Task: estimate the r2SCAN result for K₃AcSb₂O₆ (P3̄m1).
Answer: distance to the convex hull 0.0 meV atom⁻¹, crystal binding energy relative to isolated atoms 4.48 eV per atom, crystal density 4.55 g/cc and formation energy E_f calculated with spin–orbit coupling (SOC) -2.120 eV per atom

Task: estimate the HSE06+D3 result for CO2 (Pa-3).
Answer: theoretical energy band gap 8.6 eV

Task: estimate the r²SCAN+rVV10 result for neptunium tetrabromide (NpBr₄) (C2/m).
Answer: me* at 11° from a 3.5 m0, effective mass of electrons along the crystallographic b axis 4.5 m0 and conduction-band effective mass at 11° from the normal to the (001) plane 23 m0

Task: estimate the AM05 result for Y2Se3 (R-3c).
Answer: E_f -1.8 eV per atom

Q: What does r²SCAN+rVV10 give for Pb₂SiSe₄ (P2₁/c)?
A: The closest Si–Se contact distance is 2.27 Å and the closest Pb–Se contact distance is 2.89 Å.

Q: What does r2SCAN give for SrPt (P6₃/mmc)?
A: The G is 26.4 GPa, the E-modulus is 69.5 GPa, the Poisson's ratio (μ) is 0.31, the crystal density is 8.53 g/cc, the B is 60.3 GPa and the universal anisotropy factor AU is 0.21.

Task: estimate the r2SCAN result for SrMgAl₂Ge₂ (P3̄m1) (remark: metallic, and in good metals electrons carry most of the heat).
Answer: electron thermal conductivity ke at 300 K (WF law) 37 W m⁻¹ K⁻¹, ratio of bulk to shear moduli (K/G) 2.32, longitudinal sound velocity 4.45 km/s, vt 2.33 km/s, average sound speed v_avg 2.61 km/s, T_Debye 279 K and lower limit of lattice thermal conductivity 0.65 W m⁻¹ K⁻¹

Q: What does r²SCAN+U give for ZnCr₂O₆ (C2/m)?
A: The closest Cr–O contact distance is 1.60 Å and the closest Zn–O contact distance is 2.05 Å.

Q: What does r²SCAN with HSE06 band edges give for Ni_{Sn} in rutile tin dioxide (P4₂/mnm) (in the growth that favours it most)?
A: The formation energy for EF in the middle of the band gap is 2.16 eV.

Q: What does r2SCAN give for BaNiIn₄ (Cmcm)?
A: The L* (CIELAB colour) is 84, the CIE a* is 0.00, the colour coordinate b* is 3 and the chroma C* is 3.

Task: estimate the PBEsol+DMFT result for In₃TiSn₂O₆ (C2/m) (C2/m order with 56% unlike pairs).
Answer: largest lasting magnetic moment of any d shell in the paramagnetic regime 0.304 Bohr magnetons, maximum short-time (τ = 0) d-shell moment 1.392 Bohr magnetons and quasiparticle mass enhancement 1.529

Q: What does HSE06 give for hafnium oxysulfide (HfOS) (P4/nmm)?
A: The theoretical min. direct gap is 1.99 eV.

Task: estimate the HSE06 result for Al on Ga's site next to interstitial H in wurtzite GaN (P63mc).
Answer: metastable acceptor ionization energy (0/-) 1.90 eV and metastable (0/-) thermodynamic transition level below the conduction band edge 1.30 eV

Task: estimate the r²SCAN+U+rVV10 result for InVI4 (C2/m).
Answer: average volume per atom 36 Å³/atom

Task: estimate the r2SCAN result for Al₈SiO₁₄ (Pmc2₁).
Answer: electronic part of the relative permittivity (εel) 2.64, ionic contribution to the dielectric constant 3.64, RI 1.62, optical anisotropy Δn 0.026, reflectivity below the band gap 0.056 and electronic polarizability 21.9 Å³ per formula unit

Task: estimate the r²SCAN+rVV10 result for Pr₂TeS (R3m).
Answer: G 42 GPa and E-modulus 106 GPa

Task: estimate the r²SCAN+rVV10 shifted to the HSE06 gap result for C₁₆H₁₆N₂O₂ (P1̄).
Answer: photon energy at which the direct absorption coefficient reaches 1 μm⁻¹ 3.45 eV, theoretical energy difference ΔE (absorption onset minus band gap) 0.04 eV, photon energy at which the direct absorption coefficient reaches 10 μm⁻¹ 3.57 eV, direct absorption coefficient at 589 nm 0.00 per μm and ideal solar cell efficiency for a 0.5 μm thick absorber with direct absorption only 1.4 %

Q: What does r²SCAN+rVV10 give for RbInBr₂ (P4/mmm)?
A: The magnitude of CQ(In) is 8.00 MHz and the highest In NQR frequency is 1.33 MHz.

Task: estimate the r²SCAN + spin-orbit coupling result for CaY₂F₈ (P4/mmm).
Answer: r²SCAN energy gap with spin-orbit interaction 7.64 eV

Q: What does r²SCAN+rVV10 give for RbAlSi3O8 (P-1)?
A: The average volume per atom is 14 Å³/atom.

Task: estimate the LDA result for Sn substituting for Te in TlSe-type InGaTe2 (I4/mcm) (1 in 16) (remark: doubtful: it includes the strain energy of another functional's geometry).
Answer: substitution energy 1.1 eV

Task: estimate the PBEsol result for MgCd₂HgS₄ (I4̄2m).
Answer: minimum optical phonon frequency ω_min at the Γ point (imaginary modes negative) 42.12 cm-1

Q: What does r2SCAN give for the Ta 4f core level of TaRu (P4/mmm) (reference: tantalum, in space group 229)?
A: The XPS binding energy referenced to EF is 23.11 eV, the core-level ΔEb is 1.51 eV, the core-level shift in the initial-state approximation is 1.53 eV and the screening contribution to the core-level shift is -0.02 eV.

Q: What does r²SCAN+rVV10 give for Ca6P3F (Cmc21)?
A: The closest Ca–F contact distance is 2.31 Å and the closest Ca–P contact distance is 2.84 Å.